Calculated properties

At the r2SCAN+U level, Ce3TaO6Br3 in P63/m shows an orbital-resolved DOS at E_F for Ce 5d (eV⁻¹ per Ce atom) of 0.023, an orbital-resolved DOS at E_F for Ce 4f (eV⁻¹ per Ce atom) of 4.44, an orbital-resolved DOS at E_F for Ta 5d (eV⁻¹ per Ta atom) of 0.028, an orbital-resolved DOS at E_F for O 2p (eV⁻¹ per O atom) of 0.038 and an orbital-resolved DOS at E_F for Br 4p (eV⁻¹ per Br atom) of 0.053.